| Compound | Symmetry | Method | Result |
|---|---|---|---|
| Sr6Te3SeS2 | C2/m | r²SCAN+rVV10 | √⟨u_a²⟩ of Se at 298 K 0.098 Å; √⟨u_b²⟩ of Se at 298 K 0.099 Å; u_rms of Se along c at 298 K 0.100 Å; √⟨u_a²⟩ of S at 298 K 0.102 Å; √⟨u_b²⟩ of S at 298 K 0.102 Å; u_rms of S along c at 298 K 0.102 Å |
| monticellite (CaMgO4Si) | Pnma | r2SCAN meta-GGA | √⟨u_a²⟩ of Ca at 298 K 0.072 Å; √⟨u_b²⟩ of Ca at 298 K 0.073 Å; u_rms of Ca along c at 298 K 0.080 Å; √⟨u_a²⟩ of Mg at 298 K 0.083 Å; √⟨u_b²⟩ of Mg at 298 K 0.076 Å; u_rms of Mg along c at 298 K 0.076 Å |